Crystal	Symmetry	System	Theory	Result	measured
orthorhombic InAuMgCa(010) surface	Cmc2₁, No. 36	10.4 Å thin film	DFT-PBEsol	density of states within about 0.2 eV of the Fermi level 0.544 states/eV per atom	-
triclinic IrNbTi₃	P1̄, No. 2	-	DFT-r2SCAN	interband ε2 (3 eV) 18; interband ε2 (5 eV) 11	-
trigonal Rb₂W₃O₁₂Te	P31c, No. 159	V_{Te}× center, tellurium chemical potential at its upper limit	DFT-r2SCAN	unrelaxed formation energy 9.97 eV; change of net moment 2 μB	-
hexagonal Mg₁₅Sb	P6̄m2, No. 187	-	DFT-r2SCAN	elastic constant (C11) 70.4 GPa; elastic constant (C12) 31.7 GPa; elastic constant (C13) 22.5 GPa; elastic constant (C33) 78.8 GPa; elastic constant (C44) 17.0 GPa	-
tetragonal ordered AlSb₀.₅As₀.₅(110) surface	I4̄2d, No. 122	outermost layer Al, subsurface SbAs, from the bulk band edges	DFT-HSE06	surface ionization energy 5.45 eV	-
TiNbSi2P2	P4mm	-	DFT-r2SCAN	nearest neighbours (Si–Si) 2.41 Å; nearest neighbours (Ti–P) 2.58 Å; nearest neighbours (Nb–P) 2.61 Å	-
K3TlPd3O8	C2/m	-	DFT-r2SCAN	field gradient Vzz (Tl) 43.7 ×10²¹ V/m²; field gradient's asymmetry (Tl) 0.26	-
tetragonal CdCu₂SiS₄(100) surface	I4̄2m, No. 121	5.4 Å thin film	HISS	calculated smallest direct gap 2.342 eV	bulk CdCu2SiS4 (orthorhombic, Pmn21): band gap 2.45 eV
tetragonal ordered Sc₀.₅Al₀.₅N	P4̄m2, No. 115	-	DFT-PBEsol	lowest optical phonon at the zone centre (negative if imaginary) 268.6 cm⁻¹; mean lattice thermal conductivity at 300 K 83.56 W/(m K); lattice thermal conductivity across the c axis at 300 K 97.33 W/(m K); lattice thermal conductivity along the c axis at 300 K 56.01 W/(m K); mean lattice thermal conductivity at 300 K with a single isotope of each element 83.62 W/(m K)	-
monoclinic Ba₂CN₂BrCl	Cm, No. 8	-	DFT-r2SCAN	static permittivity 7.8	-
triclinic C₂₄H₂₆Cd₂N₄O₁₀(010) surface	P1̄, No. 2	outermost layer H (out of HO), subsurface H (out of CH₂O₂), CH (out of CH₂), H (out of CH₂), Cd, CHO₂ (out of CH₂O₂), O (out of HO) and HN, from the bulk band edges	r²SCAN+rVV10	surface electron affinity 2.09 eV	-
PtCu2Au2	Cmmm	-	DFT-r2SCAN	colour CIELAB (L*) 82; colour CIELAB (a*) 1; colour CIELAB (b*) 5; colour CIELAB (C*) 5	-
hexagonal gallium(III) nitride	-	As_{N}–S_{N}	DFT-HSE06	binding energy (positive if they attract) (As_N(+1) + S_N(+1) → As_N–S_N(+2)) -0.26 eV; binding energy (positive if they attract) (As_N(0) + S_N(+1) → As_N–S_N(+1)) -0.03 eV	-
rhombohedral NiCaF₆	R3̄, No. 148	-	SCAN+rVV10	energy of formation -2.73 eV per atom	-
1T-hafnium(IV) selenide	-	sheared by +1.5% between the [11̄00] and [0001] axes	HSE06+D3	lowest optical phonon at the zone centre (negative if imaginary) 104.9 cm⁻¹	-
orthorhombic LiSi₂N₃	Cmc2₁, No. 36	gap: G0W0	the Bethe-Salpeter equation (on r²SCAN's bands)	binding energy of the lowest singlet exciton by the Bethe-Salpeter equation 0.764 eV; total oscillator strength of the first bright exciton 0.24 per nm³; best-polarised oscillator strength of the first bright exciton 0.7 per nm³; height of the lowest singlet exciton above the lowest triplet 230.3 meV	-